DFT results

1. Tl2GeO3 [P2_12_12_1, no. 19]: r²SCAN unit cell volume (Z = 4) 464.9 Å³
2. rubidium magnesium gold sulfide (RbMgAuS2) [Cmme, no. 67]: r²SCAN unit cell volume 516.9 Å³, number of atoms in the cell 20, volume per atom 25.85 Å³
3. NiV2O6 (nickel(II) metavanadate) [Pmc2_1, no. 26]: r2SCAN+U unit cell volume (18 atoms) 224.1 Å³
4. CdZn2Te3 [P31m]: PET-OMat-S (machine-learned potential) unit cell volume (12 atoms) 380.5 Å³, volume per atom 31.71 Å³
5. InB5As6 [Cm]: PBEsol unit cell volume 374.9 Å³, number of formula units Z 2
6. ScGeSbTe4 [F222, no. 22]: PBEsol unit cell volume (Z = 4) 824.1 Å³
7. Rb2PdCl2FBr [Amm2]: PET-MAD-S 1.6+D3(BJ) (machine-learned potential) unit cell volume 400.9 Å³, number of atoms in the cell 14
8. Pd4Ni intermetallic [I4/m, no. 87]: r²SCAN unit cell volume (Z = 2) 142.6 Å³
9. rubidium yttrium cobalt oxide (Rb4YCoO5) [Cmcm, no. 63]: PBE+U unit cell volume 893.6 Å³, number of atoms in the cell 44
10. InCd2NaSe2S2 [Fmm2, no. 42]: LDA unit cell volume (32 atoms) 841.1 Å³, volume per atom 26.28 Å³
11. tetragonal tungsten silicide: PBE unit cell volume (6 atoms) 82.06 Å³
12. AgAu intermetallic [P6_3/mmc, no. 194]: PBE unit cell volume 71.47 Å³, number of formula units Z 2
13. cubic BaFeO3 [Pm-3m]: PBEsol unit cell volume (5 atoms) 58.61 Å³, volume per atom 11.72 Å³
14. BaLa2Mg3 intermetallic [P4/mmm, no. 123]: r²SCAN unit cell volume 207.8 Å³, number of formula units Z 1
15. yttrium zinc germanide (Y2Zn6Ge3) [P-62m, no. 189]: r²SCAN unit cell volume 195.7 Å³, number of formula units Z 1
16. Gd4PdSb4 [R3m]: r²SCAN unit cell volume (hexagonal axes) 778.1 Å³, number of formula units Z 3
17. barium calcium zinc antimonide (BaCaZnSb2) [Cmc2_1, no. 36]: PBEsol unit cell volume (20 atoms) 606.7 Å³
18. Mn3SiGe [R-3m, no. 166]: PBEsol unit cell volume (hexagonal axes) 380.2 Å³, number of atoms in the cell 30, volume per atom 12.67 Å³
19. Pd2In2Al intermetallic [P-3m1, no. 164]: r²SCAN unit cell volume (5 atoms) 92.20 Å³
20. FeCo5Zn2 [I4/mmm]: PBEsol unit cell volume 177.2 Å³, number of atoms in the cell 16
21. LiBSe2 [I-42d, no. 122]: r²SCAN unit cell volume 283.9 Å³, number of atoms in the cell 16
22. GeBi2Se2Te2 [R3m, no. 160]: vdW-DF-C09 unit cell volume (hexagonal axes) 625.3 Å³, number of atoms in the cell 21
23. Pd3Co5Si2Ge2 [Pmm2, no. 25]: PBE unit cell volume 151.6 Å³, number of formula units Z 1, volume per atom 12.63 Å³
24. δ-tungsten mononitride [P-6m2, no. 187]: optB88-vdW unit cell volume 20.65 Å³, number of formula units Z 1
25. copper nickel oxide (Cu5NiO8) [R-3m, no. 166]: PBE unit cell volume (hexagonal axes) 430.7 Å³, number of formula units Z 3
26. SnGe2SeTe2 [Cm, no. 8]: HISS unit cell volume 336.5 Å³, number of formula units Z 2
27. lithium platinum aluminum oxide (Li2PtAl3O6) [R-3m, no. 166]: PBEsol unit cell volume (hexagonal axes) 316.8 Å³, number of atoms in the cell 36, volume per atom 8.800 Å³
28. Sc6ReTe2 [P-62m]: r²SCAN unit cell volume 202.3 Å³, number of formula units Z 1
29. Zr6RuSi2 [I4/m]: r²SCAN unit cell volume 706.7 Å³, number of formula units Z 4
30. YTiSbO6 [P312]: r²SCAN unit cell volume (9 atoms) 112.5 Å³
31. gadolinium scandium oxide (Gd4Sc2O9) [C2/m, no. 12]: r²SCAN unit cell volume (Z = 2) 401.4 Å³
32. CaMn4O8 [P-1]: r2SCAN+U unit cell volume (13 atoms) 164.7 Å³